Simulation summary

C6H16Cl4N2Pb (#14) | r2SCAN+rVV10 | bandgap pressure coefficient αP -51.2 meV/GPa | calculated hydrostatic deformation potential of the gap (dE_g/dlnV) 0.85 eV | calculated rate of change of the minimum vertical gap with the natural logarithm of volume 0.85 eV | incompressibility K 16.6 GPa
Ba4O10Ti3 (#42) | r2SCAN | bandgap pressure coefficient αP -57.1 meV/GPa | calculated hydrostatic deformation potential of the gap (dE_g/dlnV) 5.85 eV | calculated rate of change of the minimum vertical gap with the natural logarithm of volume 8.16 eV | incompressibility K 103 GPa
Na2SiO2(OH)2·4H2O (#2) | r2SCAN+rVV10 | bandgap pressure coefficient αP 133 meV/GPa | calculated hydrostatic deformation potential of the gap (dE_g/dlnV) -4.98 eV | calculated rate of change of the minimum vertical gap with the natural logarithm of volume -4.95 eV | incompressibility K 37.3 GPa
Ca2O8W3 (#8) | r2SCAN+U | bandgap pressure coefficient αP 6.5 meV/GPa | calculated hydrostatic deformation potential of the gap (dE_g/dlnV) -0.94 eV | calculated rate of change of the minimum vertical gap with the natural logarithm of volume -0.62 eV | incompressibility K 145 GPa
AsCs4K2Sb (#187) | r2SCAN+rVV10 | bandgap pressure coefficient αP 85.2 meV/GPa | calculated hydrostatic deformation potential of the gap (dE_g/dlnV) -1.08 eV | calculated rate of change of the minimum vertical gap with the natural logarithm of volume -1.62 eV | incompressibility K 12.6 GPa
Mg4N12OP6 (#217) | r2SCAN | bandgap pressure coefficient αP 32.7 meV/GPa | calculated hydrostatic deformation potential of the gap (dE_g/dlnV) -5.07 eV | calculated rate of change of the minimum vertical gap with the natural logarithm of volume -5.50 eV | incompressibility K 155 GPa
Cl18PaTa6 (#148) | r2SCAN+rVV10 | bandgap pressure coefficient αP 14.5 meV/GPa | calculated hydrostatic deformation potential of the gap (dE_g/dlnV) -0.29 eV | calculated rate of change of the minimum vertical gap with the natural logarithm of volume -0.17 eV | d ln μ/d ln V of the magnetic moment μ 0.01 | incompressibility K 19.9 GPa
Al4B6Ba3FK3Li2O20 (#190) | r2SCAN | bandgap pressure coefficient αP 48.2 meV/GPa | calculated hydrostatic deformation potential of the gap (dE_g/dlnV) -3.64 eV | incompressibility K 75.6 GPa